HSE06 hybrid DFT predicts that ordered Mg₀.₅Zn₀.₅Te₀.₅Se₀.₅ (space group R3m, #160) has a theoretical energy band gap of 2.5 eV.